Calculated properties

V2RhPd6 (C2/m, #12)
functional: DFT (r2SCAN)
energy above hull (E_hull): 41 meV/atom
cohesive energy: 4.62 eV atom⁻¹
density of states at the Fermi level: 0.93 per eV per atom
bare electronic specific heat coefficient γ: 19.80 mJ/(mol K²)
calculated density: 10.79 g/cm³

Na8VAs4 (Fd-3m, #227)
functional: DFT (r2SCAN)
energy above hull (E_hull): 0.0 meV/atom
cohesive energy: 2.49 eV atom⁻¹
density of states at the Fermi level: 0.17 per eV per atom
bare electronic specific heat coefficient γ: 5.1 mJ/(mol K²)
calculated density: 2.79 g/cm³

Sc4NiAg3 (P4/mmm, #123)
functional: DFT (r2SCAN)
energy above hull (E_hull): 11 meV/atom
cohesive energy: 3.98 eV atom⁻¹
density of states at the Fermi level: 0.72 per eV per atom
bare electronic specific heat coefficient γ: 13.52 mJ/(mol K²)
calculated density: 6.21 g/cm³

Y2CoAl (P4/mmm, #123)
functional: DFT (r2SCAN)
energy above hull (E_hull): 3 meV/atom
cohesive energy: 4.45 eV atom⁻¹
density of states at the Fermi level: 0.38 per eV per atom
bare electronic specific heat coefficient γ: 3.60 mJ/(mol K²)
calculated density: 5.03 g/cm³

Mn2RhPt (I4/mmm, #139)
functional: DFT (r2SCAN)
energy above hull (E_hull): 2 meV/atom
cohesive energy: 4.99 eV atom⁻¹
density of states at the Fermi level: 1.01 per eV per atom
bare electronic specific heat coefficient γ: 9.56 mJ/(mol K²)
calculated density: 11.92 g/cm³
formation energy E_f calculated with spin–orbit coupling (SOC): -0.589 eV atom⁻¹

Y3Pd2Zn (P-3m1, #164)
functional: DFT (r2SCAN)
energy above hull (E_hull): 32 meV/atom
cohesive energy: 4.38 eV atom⁻¹
density of states at the Fermi level: 0.59 per eV per atom
bare electronic specific heat coefficient γ: 8.34 mJ/(mol K²)
calculated density: 6.92 g/cm³

Ta2VSi2 (P4/mbm, #127)
functional: DFT (r2SCAN)
energy above hull (E_hull): 67 meV/atom
cohesive energy: 6.58 eV atom⁻¹
density of states at the Fermi level: 0.41 per eV per atom
bare electronic specific heat coefficient γ: 4.90 mJ/(mol K²)
calculated density: 10.5 g/cm³
formation energy E_f calculated with spin–orbit coupling (SOC): -0.592 eV atom⁻¹

Rh3GeBi2 (Cmc21)
functional: DFT (r2SCAN)
energy above hull (E_hull): 35 meV/atom
cohesive energy: 4.44 eV atom⁻¹
density of states at the Fermi level: 0.50 per eV per atom
bare electronic specific heat coefficient γ: 7.14 mJ/(mol K²)
calculated density: 11.64 g/cm³
formation energy E_f calculated with spin–orbit coupling (SOC): -0.264 eV atom⁻¹

Ba3Ga4Sn4 (Immm, #71)
functional: DFT (r2SCAN)
energy above hull (E_hull): 59 meV/atom
cohesive energy: 3.33 eV atom⁻¹
density of states at the Fermi level: 0.33 per eV per atom
bare electronic specific heat coefficient γ: 8.5 mJ/(mol K²)
calculated density: 5.91 g/cm³
formation energy E_f calculated with spin–orbit coupling (SOC): -0.552 eV atom⁻¹

Ni3Rh7 (C2/m, #12)
functional: DFT (r2SCAN)
energy above hull (E_hull): 31 meV/atom
cohesive energy: 5.17 eV atom⁻¹
density of states at the Fermi level: 1.09 per eV per atom
bare electronic specific heat coefficient γ: 25.7 mJ/(mol K²)
calculated density: 11.47 g/cm³

AgGa6Sn (P-1, #2)
functional: DFT (r2SCAN)
energy above hull (E_hull): 133 meV/atom
cohesive energy: 2.77 eV atom⁻¹
density of states at the Fermi level: 0.36 per eV per atom
bare electronic specific heat coefficient γ: 6.72 mJ/(mol K²)
calculated density: 6.85 g/cm³
formation energy E_f calculated with spin–orbit coupling (SOC): 0.131 eV atom⁻¹

ZrTaSi (Pnma, #62)
functional: DFT (r2SCAN)
energy above hull (E_hull): 0.0 meV/atom
cohesive energy: 6.89 eV atom⁻¹
density of states at the Fermi level: 0.53 per eV per atom
bare electronic specific heat coefficient γ: 3.75 mJ/(mol K²)
calculated density: 9.27 g/cm³
formation energy E_f calculated with spin–orbit coupling (SOC): -0.783 eV atom⁻¹

V2Ru5SiB2 (P4/mbm)
functional: DFT (r2SCAN)
energy above hull (E_hull): 0.0 meV/atom
cohesive energy: 6.32 eV atom⁻¹
density of states at the Fermi level: 0.33 per eV per atom
bare electronic specific heat coefficient γ: 7.8 mJ/(mol K²)
calculated density: 9.21 g/cm³

MgHfRh2 (P4/mmm, #123)
functional: DFT (r2SCAN)
energy above hull (E_hull): 15 meV/atom
cohesive energy: 5.63 eV atom⁻¹
density of states at the Fermi level: 0.26 per eV per atom
bare electronic specific heat coefficient γ: 2.44 mJ/(mol K²)
calculated density: 10.57 g/cm³
formation energy E_f calculated with spin–orbit coupling (SOC): -0.894 eV atom⁻¹

AgIrO3 (P-1)
functional: DFT (r2SCAN)
energy above hull (E_hull): 57 meV/atom
cohesive energy: 4.28 eV atom⁻¹
density of states at the Fermi level: 0.25 per eV per atom
bare electronic specific heat coefficient γ: 2.95 mJ/(mol K²)
calculated density: 8.76 g/cm³
formation energy E_f calculated with spin–orbit coupling (SOC): -0.607 eV atom⁻¹

BaOs2Si2 (Fddd)
functional: DFT (r2SCAN)
energy above hull (E_hull): 0.0 meV/atom
cohesive energy: 6.07 eV atom⁻¹
density of states at the Fermi level: 0.25 per eV per atom
bare electronic specific heat coefficient γ: 2.90 mJ/(mol K²)
calculated density: 9.30 g/cm³
formation energy E_f calculated with spin–orbit coupling (SOC): -0.521 eV atom⁻¹

Ca2Pd12As7 (P-3, #147)
functional: DFT (r2SCAN)
energy above hull (E_hull): 0.0 meV/atom
cohesive energy: 4.10 eV atom⁻¹
density of states at the Fermi level: 0.55 per eV per atom
bare electronic specific heat coefficient γ: 27.3 mJ/(mol K²)
calculated density: 8.75 g/cm³

Y17Al12 (I-43m, #217)
functional: DFT (r2SCAN)
energy above hull (E_hull): 98 meV/atom
cohesive energy: 4.21 eV atom⁻¹
density of states at the Fermi level: 0.52 per eV per atom
bare electronic specific heat coefficient γ: 36.0 mJ/(mol K²)
calculated density: 4.30 g/cm³

Sc3Fe2Sn4 (C2/m, #12)
functional: DFT (r2SCAN)
energy above hull (E_hull): 102 meV/atom
cohesive energy: 4.19 eV atom⁻¹
density of states at the Fermi level: 0.45 per eV per atom
bare electronic specific heat coefficient γ: 9.45 mJ/(mol K²)
calculated density: 6.27 g/cm³
formation energy E_f calculated with spin–orbit coupling (SOC): -0.366 eV atom⁻¹

Ba4ScPu3O12 (Im-3m, #229)
functional: DFT (r2SCAN)
energy above hull (E_hull): 37 meV/atom
cohesive energy: 6.12 eV atom⁻¹
density of states at the Fermi level: 0.17 per eV per atom
bare electronic specific heat coefficient γ: 7.8 mJ/(mol K²)
calculated density: 7.81 g/cm³
formation energy E_f calculated with spin–orbit coupling (SOC): -3.358 eV atom⁻¹

ScMg2Au3 (P-3m1, #164)
functional: DFT (r2SCAN)
energy above hull (E_hull): 8 meV/atom
cohesive energy: 3.67 eV atom⁻¹
density of states at the Fermi level: 0.42 per eV per atom
bare electronic specific heat coefficient γ: 5.88 mJ/(mol K²)
calculated density: 10.45 g/cm³
formation energy E_f calculated with spin–orbit coupling (SOC): -0.736 eV atom⁻¹

Ca8Pt2Sn (C2/m)
functional: DFT (r2SCAN)
energy above hull (E_hull): 68 meV/atom
cohesive energy: 3.46 eV atom⁻¹
density of states at the Fermi level: 0.47 per eV per atom
bare electronic specific heat coefficient γ: 12.1 mJ/(mol K²)
calculated density: 4.11 g/cm³
formation energy E_f calculated with spin–orbit coupling (SOC): -0.597 eV atom⁻¹

skutterudite BaPt4Ge12
functional: DFT (r2SCAN)
energy above hull (E_hull): 11 meV/atom
cohesive energy: 4.56 eV atom⁻¹
density of states at the Fermi level: 0.51 per eV per atom
bare electronic specific heat coefficient γ: 20.4 mJ/(mol K²)
calculated density: 8.97 g/cm³
formation energy E_f calculated with spin–orbit coupling (SOC): -0.362 eV atom⁻¹
expt.: Sommerfeld coefficient = 42 mJ/(mol K²) (filled skutterudite, specific heat)

La7SbS5 (Cmcm, #63)
functional: r2SCAN+rVV10
energy above hull (E_hull): 36 meV/atom
cohesive energy: 5.79 eV atom⁻¹
density of states at the Fermi level: 0.60 per eV per atom
bare electronic specific heat coefficient γ: 18.3 mJ/(mol K²)
calculated density: 5.82 g/cm³
formation energy E_f calculated with spin–orbit coupling (SOC): -2.114 eV atom⁻¹